At the PBE0 level, Na1 O6 Sc1 Ti2 (space group R-3, rhombohedral) shows a calculated band gap of 6.15 eV.
At the r2SCAN+rVV10 level, Br6 Ce1 La2 (space group C2/m, monoclinic) shows an energy above hull of 81 meV/atom, a cohesive energy of 4.38 eV/atom and a density of 5.00 g/cm³.
At the r2SCAN level, B6 Er2 Ni3 (space group Cmmm, orthorhombic) shows a net moment without 4f moments of 0.52 μB per formula unit, a magnetisation without 4f moments of 0.054 T and a spin polarisation at Fermi level percent without 4f moments of 15.
According to HSE06 with spin–orbit coupling, holes in K2 O2 (space group Cmce, orthorhombic) (remark: The holes are so heavy that they may hop rather than move in bands, which the calculation assumes) has a Seebeck coefficient at 900 K (doping 1e+18 per cm³) of 895 μV/K, a Seebeck coefficient at 900 K (doping 1e+19 per cm³) of 697 μV/K, a Seebeck coefficient at 900 K (doping 1e+20 per cm³) of 498 μV/K and a Seebeck coefficient at 900 K (doping 1e+21 per cm³) of 302 μV/K.
At the r2SCAN+rVV10 level, tetragonal TiGa3(112) deposited on pyrochlore Gd2Ti2O7(100) (remark: this method failed a lab check: work of separation) shows a work of separation of 1.12 J/m².
According to PBEsol, Ir1 Mg3 Sc4 (space group P4/mmm, tetragonal) has a formation energy of -0.28 eV/atom.
At the r2SCAN level, HfZr3Zn8 (space group P3m1) shows a nearest neighbours (Zn–Zn) of 2.53 Å, a nearest neighbours (Hf–Zn) of 3.02 Å and a nearest neighbours (Zr–Zn) of 3.02 Å.
At the r2SCAN level, C1 Ir1 Ru2 Sc1 (space group P4/mmm, tetragonal) (remark: metallic, and in good metals electrons carry most of the heat) shows a bulk over shear modulus of 1.67, a longitudinal sound speed of 6.52 km/s, a transverse sound speed of 3.76 km/s, a mean sound speed of 4.18 km/s, a Debye temperature of 523 K and a minimum lattice thermal conductivity of 1.4 W/(m K).
At the r2SCAN+rVV10 level, tetragonal TeO2(100) deposited on monoclinic ScNbO4(010) shows a work of separation of 0.53 J/m², a shortest distance across of 2.14 Å and an interface dipole of -0.50 eV.
At the r2SCAN+U level, F7 V2 (space group P2_1, monoclinic) shows a net magnetic moment of 0.00 μB/atom.
At the PBEsol level, Hf1 N7 Nb5 V1 (space group I4mm, tetragonal) shows a net magnetic moment of 0.04 μB/atom.
According to r2SCAN+U, Ni7 O12 Y1 (space group Im-3, cubic) has a site moments (O) of -0.10 μB.
According to r2SCAN+rVV10, C10H18Cl4N4O2W (space group C2/c, monoclinic) has an electrons per atom (filled shells, C 2p) of 2.8, a band centre from the valence band top (filled shells, C 2p) of -5.96 eV, an electrons per atom (filled shells, O 2p) of 4.2, a band centre from the valence band top (filled shells, O 2p) of -4.73 eV, an electrons per atom (filled shells, Cl 3p) of 5.4 and a band centre from the valence band top (filled shells, Cl 3p) of -3.52 eV.
According to r2SCAN+U+rVV10, Br8 Fe2 Tc1 (space group C2/m, monoclinic) has a nearest neighbours (Fe–Br) of 2.33 Å and a nearest neighbours (Tc–Br) of 2.53 Å.
According to HSE06+D3, a sheet of AsSeCl (space group C2/m) (1 layer) has a cleavage energy of 0.19 J/m2.
According to r2SCAN, Ag1 Np1 S3 Tl1 (space group Cmcm, orthorhombic) has a distance to the next valence band of its spin of 0.10 eV.
According to r2SCAN, ilmenite-type ZnSnO3 (space group R-3, rhombohedral) (at a temperature of 300 K) has a median free path (heat carriers) of 47 nm, a median speed (heat carriers) of 3.3 km/s and a median lifetime (heat carriers) of 12 ps.
According to r2SCAN+rVV10, BiScS2 (space group C2/c) has a mean interband ε2 from 800 to 2500 nm of 1.1.
According to LDA, Al6 Fe2 Li1 Pd3 (space group P-3m1, trigonal) has a shear modulus of 94 GPa and a Young's modulus of 237 GPa.
At the r2SCAN level, Ir1 O6 Te1 Zn1 (space group P-31c, trigonal) shows an elastic constant (C11) of 315 GPa, an elastic constant (C12) of 141 GPa, an elastic constant (C13) of 86.1 GPa, an elastic constant (C33) of 160 GPa, an elastic constant (C44) of 47.0 GPa and an elastic constant (C15) of -22.0 GPa.
According to r2SCAN+rVV10, In1 Te2 Y1 (space group P3m1, trigonal) has an energy above hull of 120 meV/atom, a cohesive energy of 4.04 eV/atom, a density of 5.12 g/cm³ and a formation energy with spin-orbit coupling of -1.033 eV/atom.
At the r2SCAN+rVV10 level, Cs3Nd2HoTe6 (space group C2/m) (remark: 4f levels left out) shows an energy above hull of 3 meV/atom, a density of 5.57 g/cm³ and a formation energy with spin-orbit coupling of -1.659 eV/atom.
At the r2SCAN level, Au3 Ba1 In3 (space group Pmmn, orthorhombic) shows a field gradient Vzz (Ba) of -1.76 ×10²¹ V/m², a field gradient's asymmetry (Ba) of 0.23, a quadrupole coupling size (Ba) of 10.0 MHz and a highest NQR line (Ba) of 5.06 MHz.
According to HSE06, the Ca(Hf)-Y(Hf) complex in monoclinic HfO2 has a metastable transition level above valence band (-2/-3) of 1.22 eV and a metastable transition level below conduction band (-2/-3) of 4.46 eV.